{"formula": "BiGaSe3", "sg": "Ama2", "xc": "r²SCAN and r²SCAN+rVV10", "wavenumber of the highest-lying longitudinal polar phonon [cm-1]": 291}
{"formula": "rock-salt YN", "sg": "Fm-3m", "xc": "DFT-r2SCAN", "wavenumber of the highest-lying longitudinal polar phonon [cm-1]": 551}
{"formula": "MnC4N6", "sg": "P42/mnm", "xc": "r²SCAN and HSE06", "wavenumber of the highest-lying longitudinal polar phonon [cm-1]": 2342}
{"formula": "NaInS2", "sg": "R-3m", "xc": "DFT-r2SCAN", "wavenumber of the highest-lying longitudinal polar phonon [cm-1]": 316}
{"formula": "KNaGdTaO5", "sg": "P4/nmm", "xc": "r²SCAN and HSE06", "wavenumber of the highest-lying longitudinal polar phonon [cm-1]": 845}
{"formula": "Bi6HfO8(PO4)2", "sg": "C2", "xc": "DFT-r2SCAN", "wavenumber of the highest-lying longitudinal polar phonon [cm-1]": 1166}
{"formula": "c-BN", "xc": "DFT-r2SCAN", "wavenumber of the highest-lying longitudinal polar phonon [cm-1]": 1302, "measured": "zone-centre LO phonon = 1305 cm⁻¹ (cubic, zinc blende, 298 K, Raman scattering)"}
{"formula": "Zn3CrN4", "sg": "Pmn21", "xc": "DFT-r2SCAN", "wavenumber of the highest-lying longitudinal polar phonon [cm-1]": 864}